CsTcF8 (P4/nmm) was studied in r2SCAN, where its electric field gradient V_zz at Cs equals 7.40 ×10²¹ V/m², its asymmetry parameter η of the Cs EFG tensor equals 0.00, its modulus of the cesium nuclear quadrupole coupling e²Qq/h equals 0.614 MHz, its highest zero-field quadrupole resonance frequency of the Cs nuclei equals 0.132 MHz, its electric field gradient V_zz at Tc equals 10.5 ×10²¹ V/m² and its asymmetry parameter η of the Tc EFG tensor equals 0.00.
Within r2SCAN, Au3 Ba2 Ga4 Si1 (No. 115) is found to have an electric field gradient V_zz at Ba of 3.50 ×10²¹ V/m², an asymmetry parameter η of the Ba EFG tensor of 0.94, a modulus of the barium nuclear quadrupole coupling e²Qq/h of 20.0 MHz, a highest zero-field quadrupole resonance frequency of the Ba nuclei of 11.4 MHz, an electric field gradient V_zz at Si of -4.47 ×10²¹ V/m² and an asymmetry parameter η of the Si EFG tensor of 0.00.
Within r2SCAN+rVV10, Cs3 H1 I2 (No. 164) is found to have an electric field gradient V_zz at H of -0.032 ×10²¹ V/m², an asymmetry parameter η of the H EFG tensor of 0.00, a modulus of the hydrogen nuclear quadrupole coupling e²Qq/h of 0.0022 MHz, a highest zero-field quadrupole resonance frequency of the H nuclei of 0.0017 MHz, an electric field gradient V_zz at I of 3.53 ×10²¹ V/m² and an asymmetry parameter η of the I EFG tensor of 0.00.
Ga3 Sr3 Zn1 (No. 12) was studied in r2SCAN, where its electric field gradient V_zz at Zn equals 4.92 ×10²¹ V/m², its asymmetry parameter η of the Zn EFG tensor equals 0.07, its modulus of the zinc nuclear quadrupole coupling e²Qq/h equals 14.5 MHz and its highest zero-field quadrupole resonance frequency of the Zn nuclei equals 4.35 MHz.
Within r2SCAN+rVV10, C14H16O (No. 2) is found to have an electric field gradient V_zz at O of -17.7 ×10²¹ V/m², an asymmetry parameter η of the O EFG tensor of 0.25, a modulus of the oxygen nuclear quadrupole coupling e²Qq/h of 11.0 MHz and a highest zero-field quadrupole resonance frequency of the O nuclei of 3.25 MHz.
LaMg4Rh2 (P42/mnm) was studied in r2SCAN, where its electric field gradient V_zz at La equals 3.46 ×10²¹ V/m², its asymmetry parameter η of the La EFG tensor equals 0.10, its modulus of the lanthanum nuclear quadrupole coupling e²Qq/h equals 17.2 MHz, its highest zero-field quadrupole resonance frequency of the La nuclei equals 3.68 MHz, its electric field gradient V_zz at Mg equals 1.78 ×10²¹ V/m² and its asymmetry parameter η of the Mg EFG tensor equals 0.84.
Within r2SCAN, Al1 Na3 Sc2 Se6 (No. 12) is found to have an electric field gradient V_zz at Sc of 0.36 ×10²¹ V/m², an asymmetry parameter η of the Sc EFG tensor of 0.09, a modulus of the scandium nuclear quadrupole coupling e²Qq/h of 1.89 MHz, a highest zero-field quadrupole resonance frequency of the Sc nuclei of 0.405 MHz, an electric field gradient V_zz at Al of -0.26 ×10²¹ V/m² and an asymmetry parameter η of the Al EFG tensor of 0.26.
Ag1 C2 Ga1 Nb4 (No. 187) was studied in r2SCAN, where its electric field gradient V_zz at C equals 0.06 ×10²¹ V/m² and its asymmetry parameter η of the C EFG tensor equals 0.00.
tantalum tetraiodide (TaI4) (No. 12) was studied in r2SCAN+rVV10, where its electric field gradient V_zz at Ta equals -2.85 ×10²¹ V/m², its asymmetry parameter η of the Ta EFG tensor equals 0.51, its modulus of the tantalum nuclear quadrupole coupling e²Qq/h equals 218 MHz and its highest zero-field quadrupole resonance frequency of the Ta nuclei equals 45.5 MHz.
Within r2SCAN, Ca3 Cs2 O16 S4 (No. 14) is found to have an electric field gradient V_zz at Cs of 7.63 ×10²¹ V/m², an asymmetry parameter η of the Cs EFG tensor of 0.81, a modulus of the cesium nuclear quadrupole coupling e²Qq/h of 0.633 MHz and a highest zero-field quadrupole resonance frequency of the Cs nuclei of 0.126 MHz.
La3 N1 Ru1 (No. 62) was studied in r2SCAN, where its electric field gradient V_zz at Ru equals -12.2 ×10²¹ V/m², its asymmetry parameter η of the Ru EFG tensor equals 0.60, its modulus of the ruthenium nuclear quadrupole coupling e²Qq/h equals 135 MHz, its highest zero-field quadrupole resonance frequency of the Ru nuclei equals 38.3 MHz, its electric field gradient V_zz at N equals -0.40 ×10²¹ V/m² and its asymmetry parameter η of the N EFG tensor equals 0.47.
Within r2SCAN, Ag1 Ni3 O1 (No. 221) is found to have an electric field gradient V_zz at Ni of 9.89 ×10²¹ V/m², an asymmetry parameter η of the Ni EFG tensor of 0.11, a modulus of the nickel nuclear quadrupole coupling e²Qq/h of 38.7 MHz, a highest zero-field quadrupole resonance frequency of the Ni nuclei of 19.4 MHz, an electric field gradient V_zz at Ag of -0.13 ×10²¹ V/m² and an asymmetry parameter η of the Ag EFG tensor of 0.00.
Pt1 Y1 Zn2 (No. 63) was studied in r2SCAN, where its electric field gradient V_zz at Y equals 6.50 ×10²¹ V/m², its asymmetry parameter η of the Y EFG tensor equals 0.66, its electric field gradient V_zz at Zn equals 2.55 ×10²¹ V/m², its asymmetry parameter η of the Zn EFG tensor equals 0.78, its modulus of the zinc nuclear quadrupole coupling e²Qq/h equals 7.52 MHz and its highest zero-field quadrupole resonance frequency of the Zn nuclei equals 2.06 MHz.
As1 Cu1 Zr2 (No. 38) was studied in r2SCAN, where its electric field gradient V_zz at Cu equals 2.91 ×10²¹ V/m², its asymmetry parameter η of the Cu EFG tensor equals 0.19, its modulus of the copper nuclear quadrupole coupling e²Qq/h equals 15.5 MHz, its highest zero-field quadrupole resonance frequency of the Cu nuclei equals 7.79 MHz, its electric field gradient V_zz at As equals -3.67 ×10²¹ V/m² and its asymmetry parameter η of the As EFG tensor equals 0.78.
Within r2SCAN+U, Ba2 Cu2 Fe1 O6 (No. 12) is found to have an electric field gradient V_zz at Ba of 4.57 ×10²¹ V/m², an asymmetry parameter η of the Ba EFG tensor of 0.66, a modulus of the barium nuclear quadrupole coupling e²Qq/h of 26.1 MHz, a highest zero-field quadrupole resonance frequency of the Ba nuclei of 14.0 MHz, an electric field gradient V_zz at Cu of 3.92 ×10²¹ V/m² and an asymmetry parameter η of the Cu EFG tensor of 0.97.
Within r2SCAN, Cu2 Ru1 Sc8 (No. 12) is found to have an electric field gradient V_zz at Ru of 6.83 ×10²¹ V/m², an asymmetry parameter η of the Ru EFG tensor of 0.69, a modulus of the ruthenium nuclear quadrupole coupling e²Qq/h of 76.0 MHz, a highest zero-field quadrupole resonance frequency of the Ru nuclei of 21.2 MHz, an electric field gradient V_zz at Cu of -3.82 ×10²¹ V/m² and an asymmetry parameter η of the Cu EFG tensor of 0.32.
Sr2ScInTe5 (Cmc21) was studied in r2SCAN+rVV10, where its electric field gradient V_zz at Sc equals 0.60 ×10²¹ V/m², its asymmetry parameter η of the Sc EFG tensor equals 0.48, its modulus of the scandium nuclear quadrupole coupling e²Qq/h equals 3.20 MHz, its highest zero-field quadrupole resonance frequency of the Sc nuclei equals 0.668 MHz, its electric field gradient V_zz at In equals 9.50 ×10²¹ V/m² and its asymmetry parameter η of the In EFG tensor equals 0.84.
Within r2SCAN, In1 La1 Pt2 (No. 166) is found to have an electric field gradient V_zz at La of -9.11 ×10²¹ V/m², an asymmetry parameter η of the La EFG tensor of 0.00, a modulus of the lanthanum nuclear quadrupole coupling e²Qq/h of 45.4 MHz, a highest zero-field quadrupole resonance frequency of the La nuclei of 9.73 MHz, an electric field gradient V_zz at In of 18.9 ×10²¹ V/m² and an asymmetry parameter η of the In EFG tensor of 0.00.
ScPt2Zn2 (P21/m) was studied in r2SCAN, where its electric field gradient V_zz at Sc equals 1.15 ×10²¹ V/m², its asymmetry parameter η of the Sc EFG tensor equals 0.63, its modulus of the scandium nuclear quadrupole coupling e²Qq/h equals 6.13 MHz and its highest zero-field quadrupole resonance frequency of the Sc nuclei equals 1.26 MHz.
B2 Mo1 Ru5 Zr2 (No. 127) was studied in r2SCAN, where its electric field gradient V_zz at Zr equals -3.12 ×10²¹ V/m², its asymmetry parameter η of the Zr EFG tensor equals 0.65, its modulus of the zirconium nuclear quadrupole coupling e²Qq/h equals 13.3 MHz, its highest zero-field quadrupole resonance frequency of the Zr nuclei equals 3.73 MHz, its electric field gradient V_zz at Mo equals -0.39 ×10²¹ V/m² and its asymmetry parameter η of the Mo EFG tensor equals 0.00.
Within r2SCAN+rVV10, Ag1 Ca1 Te3 Y1 (No. 12) is found to have an electric field gradient V_zz at Ag of 2.75 ×10²¹ V/m², an asymmetry parameter η of the Ag EFG tensor of 0.83, an electric field gradient V_zz at Ca of -1.31 ×10²¹ V/m², an asymmetry parameter η of the Ca EFG tensor of 0.39, a modulus of the calcium nuclear quadrupole coupling e²Qq/h of 1.30 MHz and a highest zero-field quadrupole resonance frequency of the Ca nuclei of 0.274 MHz.
Co3 In2 V1 (No. 123) was studied in r2SCAN, where its electric field gradient V_zz at V equals 2.69 ×10²¹ V/m², its asymmetry parameter η of the V EFG tensor equals 0.00, its modulus of the vanadium nuclear quadrupole coupling e²Qq/h equals 3.38 MHz, its highest zero-field quadrupole resonance frequency of the V nuclei equals 0.724 MHz, its electric field gradient V_zz at In equals -4.33 ×10²¹ V/m² and its asymmetry parameter η of the In EFG tensor equals 0.00.
Ba2Pd2Zn15 (R-3m) was studied in r2SCAN, where its electric field gradient V_zz at Ba equals 1.96 ×10²¹ V/m², its asymmetry parameter η of the Ba EFG tensor equals 0.00, its modulus of the barium nuclear quadrupole coupling e²Qq/h equals 11.2 MHz, its highest zero-field quadrupole resonance frequency of the Ba nuclei equals 5.59 MHz, its electric field gradient V_zz at Pd equals 1.45 ×10²¹ V/m² and its asymmetry parameter η of the Pd EFG tensor equals 0.00.
Bi1 Cr2 O8 Rb1 (No. 52) was studied in r2SCAN, where its electric field gradient V_zz at Rb equals -3.35 ×10²¹ V/m², its asymmetry parameter η of the Rb EFG tensor equals 0.40, its modulus of the rubidium nuclear quadrupole coupling e²Qq/h equals 10.8 MHz, its highest zero-field quadrupole resonance frequency of the Rb nuclei equals 5.56 MHz, its electric field gradient V_zz at Bi equals -19.1 ×10²¹ V/m² and its asymmetry parameter η of the Bi EFG tensor equals 0.34.
Y2MnAuC (P4/mmm) was studied in r2SCAN, where its electric field gradient V_zz at C equals -1.09 ×10²¹ V/m² and its asymmetry parameter η of the C EFG tensor equals 0.00.
Cs1 K2 Np1 O4 (No. 12) was studied in r2SCAN+U, where its electric field gradient V_zz at Cs equals -28.4 ×10²¹ V/m², its asymmetry parameter η of the Cs EFG tensor equals 0.30, its modulus of the cesium nuclear quadrupole coupling e²Qq/h equals 2.36 MHz, its highest zero-field quadrupole resonance frequency of the Cs nuclei equals 0.500 MHz, its electric field gradient V_zz at K equals 3.86 ×10²¹ V/m² and its asymmetry parameter η of the K EFG tensor equals 0.73.
Within r2SCAN, LaIrSiH (P4/nmm) is found to have an electric field gradient V_zz at La of -2.43 ×10²¹ V/m², an asymmetry parameter η of the La EFG tensor of 0.00, a modulus of the lanthanum nuclear quadrupole coupling e²Qq/h of 12.1 MHz and a highest zero-field quadrupole resonance frequency of the La nuclei of 2.59 MHz.
CaMg2OsH8 (P-3m1) was studied in r2SCAN, where its electric field gradient V_zz at Ca equals -3.63 ×10²¹ V/m², its asymmetry parameter η of the Ca EFG tensor equals 0.00, its modulus of the calcium nuclear quadrupole coupling e²Qq/h equals 3.58 MHz, its highest zero-field quadrupole resonance frequency of the Ca nuclei equals 0.768 MHz, its electric field gradient V_zz at Mg equals -0.60 ×10²¹ V/m² and its asymmetry parameter η of the Mg EFG tensor equals 0.00.
Within r2SCAN, Al2 Ca1 Zn5 (No. 71) is found to have an electric field gradient V_zz at Ca of 0.98 ×10²¹ V/m², an asymmetry parameter η of the Ca EFG tensor of 0.89, a modulus of the calcium nuclear quadrupole coupling e²Qq/h of 0.971 MHz, a highest zero-field quadrupole resonance frequency of the Ca nuclei of 0.190 MHz, an electric field gradient V_zz at Al of -1.11 ×10²¹ V/m² and an asymmetry parameter η of the Al EFG tensor of 0.69.
Within r2SCAN+rVV10, NaCa2ScTe4 (P2/m) is found to have an electric field gradient V_zz at Na of 0.094 ×10²¹ V/m², an asymmetry parameter η of the Na EFG tensor of 0.24, a modulus of the sodium nuclear quadrupole coupling e²Qq/h of 0.235 MHz, a highest zero-field quadrupole resonance frequency of the Na nuclei of 0.119 MHz, an electric field gradient V_zz at Sc of -1.88 ×10²¹ V/m² and an asymmetry parameter η of the Sc EFG tensor of 0.09.
Au1 Bi1 Cl6 Rb2 (No. 1) was studied in r2SCAN+rVV10, where its electric field gradient V_zz at Bi equals 5.35 ×10²¹ V/m², its modulus of the bismuth nuclear quadrupole coupling e²Qq/h equals 54.6 MHz and its highest zero-field quadrupole resonance frequency of the Bi nuclei equals 8.84 MHz.
Mg1 Pd4 Sb2 Sr1 (No. 166) was studied in r2SCAN, where its electric field gradient V_zz at Sr equals -1.50 ×10²¹ V/m², its asymmetry parameter η of the Sr EFG tensor equals 0.00, its modulus of the strontium nuclear quadrupole coupling e²Qq/h equals 11.1 MHz, its highest zero-field quadrupole resonance frequency of the Sr nuclei equals 1.85 MHz, its electric field gradient V_zz at Mg equals -0.07 ×10²¹ V/m² and its asymmetry parameter η of the Mg EFG tensor equals 0.00.